Computed values

## TiHf2Zr3Ge2Si (No. 38)
r2SCAN results
N(E) within ~0.4 eV of E_F: 0.585 states/eV per atom
highest Γ-point phonon frequency of the simulation cell: 427.8 cm-1
E_mix (ref. Zr3Ti3Ge2Si and Zr3Hf3Ge2Si, both P-62m): 6.529 meV/atom

## La2Ge2Se (No. 166)
r²SCAN+rVV10 results
elastic stiffness C11: 103 GPa
elastic stiffness C12: 63.3 GPa
elastic stiffness C13: 45.1 GPa
elastic stiffness C33: 115 GPa
elastic stiffness C44: 47.9 GPa
elastic stiffness C14: -18.6 GPa

## Fe2EuCl8 (No. 13)
r²SCAN+U+rVV10 results
CBM effective mass: 11.00 m_e

## AmKFr2Cl6 (No. 225)
r²SCAN+rVV10 results
electron effective mass for density of states calculations: 5.3 m_e
N_c at 300 K: 3.1e+20 cm⁻³
energy offset of the next same-spin conduction band: 3.10 eV
E_CBM(opposite spin) − E_CBM: 2.56 eV
hole effective mass: 33 m_e
m*_DOS,h: 12 m_e

## Ga4NiTb (No. 63)
r2SCAN results
bare plasma frequency ω_pl: 4.77 eV
rms Fermi velocity ⟨v_F²⟩^(1/2): 6.98 ×10⁵ m/s
figure of merit ρ_0λ: 16.3 ×10⁻¹⁶ Ω m²
minimum plasma frequency: 3.58 eV
maximum Drude plasma frequency: 5.45 eV
ρλ product along the best axis: 13.2 ×10⁻¹⁶ Ω m²

## CuLaSrGe3 (No. 69)
r2SCAN results
E_form: -0.71 eV/atom

## IrAg2F7 (No. 15)
r²SCAN with spin–orbit coupling results
VB spin splitting: 0.00 meV
valence-band spin-splitting constant: 0.00 eV Å
conduction-electron spin splitting: 0.00 meV
k-linear conduction-band spin-splitting coefficient: 0.00 eV Å

## In3Cu3Au2AgY3 (No. 44)
PET-MAD-S 1.6 (machine-learned potential) results
VRH shear modulus G: 23.05 GPa
modulus of elasticity (Hill average): 62.95 GPa
highest Γ-point phonon frequency of the simulation cell: 169.1 cm-1
E_mix (ref. YAgCuIn and YAuCuIn, both F-43m): -2.513 meV/atom
Poisson's ratio ν_H in the Hill approximation: 0.366
v_L (polycrystal): 3.450 km s⁻¹

## Ru2Sb3P (No. 6), T = 600 K
r2SCAN results
median MFP of heat-carrying phonons: 29 nm
κ-weighted median phonon speed: 2.6 km s⁻¹
median heat-carrier lifetime: 10 ps

## WMnSrBaO6 (No. 216), (100) face, outermost layer O, subsurface BaSr and, on the other side, outermost layer MnWO4, subsurface O
r²SCAN+U results
surface energy averaged over both terminations: 1.14 J/m2
occupied surface-state level above the bulk VBM: 0.57 eV
average isotropic surface stress (positive = tensile): 1.5 N/m

## GaIn3Ni8Fe4 (No. 221)
r2SCAN results
E_form: -0.09 eV/atom

## zinc telluride, Cl diffusing interstitially, q = +1
RPA+ on r²SCAN's orbitals results
remark: The final single points moved r2SCAN's barrier by -0.15 eV, so it depends on the k-points, or on which electronic state a run finds; this method missed its lab check
3D migration barrier: 0.54 eV

## IrSrGe (No. 194)
r2SCAN results
real part of the dielectric function at 633 nm: -2.3
absorptive part ε_2 of the complex permittivity for 633 nm light: 15

## TaTi2Te6 (No. 12)
r²SCAN+rVV10 results
elastic stiffness C11: 38.9 GPa
elastic stiffness C12: 19.5 GPa
elastic stiffness C13: 16.5 GPa
elastic stiffness C22: 92.8 GPa
elastic stiffness C23: 16.0 GPa
elastic stiffness C33: 82.8 GPa

## In2Ca5As6 (No. 55)
r²SCAN+rVV10 results
lattice thermal conductivity along the a axis at 300 K from the Boltzmann transport equation with r2SCAN: 1.66 W/mK
phonon thermal conductivity along b at 300 K from r²SCAN Boltzmann transport calculations: 1.74 W/mK
phonon thermal conductivity along the c axis at 300 K from r2SCAN Boltzmann transport calculations: 3.11 W/mK
phonon mean free path at 50% cumulative lattice thermal conductivity at 300 K (BTE, r2SCAN): 25.8 nm
isotopically pure average lattice thermal conductivity at 300 K (r2SCAN, BTE): 2.19 W/mK
r2SCAN BTE 4ph share of heat-carrying phonon scattering at T = 300 K: 6.2 %

## TaCu2Al (P4/mmm), on the lattice of TaRh2Al
PBEsol results
calculated bandgap energy: 0.00 eV

## NdHg (Pm-3m)
r2SCAN results
average Nd Bader charge: 1.32 e
average Hg Bader charge: -1.32 e

## FeNi3S4 (No. 121)
HISS results
calculated bandgap energy: 0.00 eV

## Zn3HgTe4 (No. 31), (110) face, outermost layer HgTe, subsurface ZnTe, from the bulk band edges
HSE06 results
E_vac − E_CBM: 3.79 eV

## RaIF (No. 129)
r²SCAN+rVV10 results
principal EFG component V_zz at the F site: -0.97 ×10²¹ V/m²
η_Q(F): 0.00

## GaScN2 (No. 129)
r2SCAN results
volume: 10.5 Å^3/atom

## C-type dysprosium(III) oxide, neutral O vacancy, O-rich regime
r2SCAN results
unrelaxed defect formation energy: 7.20 eV
ΔM_tot (excluding 4f moments): 0.0 μ_B

## Ti2FeCo2Sb3 (P3m1), double counting: fixed, kelvin: 600
r²SCAN+DMFT at 600 K with a fixed double counting, paramagnetic results
PM-state E_gap (DMFT): 0.0 eV
largest long-lived local moment along one axis in paramagnetic DMFT: 2.01 μ_B
maximum instantaneous local moment along a single axis (DMFT): 2.42 μ_B

## ThRu2P2 (Pnma)
r2SCAN results
D_calc: 9.35 g/cm^3
E_hull (compound itself excluded from the hull): 92 meV/atom
cohesive energy: 6.11 eV/atom
electronic DOS g(E_F): 0.50 per eV per atom

## alpha-V2O5 (Pmmn), interstitial V, in the growth that favours it most
r²SCAN+rVV10 with HSE06 band edges results
remark: further charges may be stable
midgap formation energy: -0.39 eV

## beryllium monosulfide (No. 136), +1% axial strain in the [001] direction
r2SCAN results
mean transverse normal strain: -0.257 %

## Cd8Te7Se (No. 216), F substituting for Se
r²SCAN+rVV10 with HSE06 band edges results
(+1/−1) charge transition level above the VBM: 1.12 eV
(+1/−1) charge transition level below the CBM: 0.27 eV

## VCl3 (C2/m), sheet, 1 layer
LDA results
net magnetic moment μ: 0.50 μB per atom

## H4MnO2Br2 (C2/m)
PBEsol+DMFT results
remark: not the ground state
highest long-lived on-site d-electron moment in the paramagnetic (PM) phase: 4.852 μ_B
largest instantaneous d-shell moment m_inst: 4.867 μ_B

## CdRb2O2 (No. 60), (211) face
r²SCAN+rVV10 results
γ_surf: 0.50 J/m2

## LiNH2SO3 (No. 29)
r2SCAN results
a-axis hole mass m_h,a: 19 m_e
hole effective mass along [010]: 27 m_e
hole effective mass along the c axis: 37 m_e

## HgZn3S4 (Pmn21), (010) surface, ending in HgZnS over S, from the bulk band edges
HSE06 results
E_vac − E_CBM: 4.13 eV